First-principles data

Sr6CdHf(BO3)6 (R-3)
functional: r²SCAN
vibrational entropy at 50 K: 51 J/(mol K)
vibrational entropy at 100 K: 186 J/(mol K)
vibrational entropy at 200 K: 438 J/(mol K)
vibrational entropy at 298 K: 637 J/(mol K)
vibrational entropy at 600 K: 1072 J/(mol K)
vibrational entropy at 1000 K: 1443 J/(mol K)

Sr2Ca2P2O (I4/mmm)
functional: r²SCAN
vibrational entropy at 50 K: 19.6 J/(mol K)
vibrational entropy at 100 K: 68.6 J/(mol K)
vibrational entropy at 200 K: 154.7 J/(mol K)
vibrational entropy at 298 K: 216.3 J/(mol K)
vibrational entropy at 600 K: 332.5 J/(mol K)
vibrational entropy at 1000 K: 420.0 J/(mol K)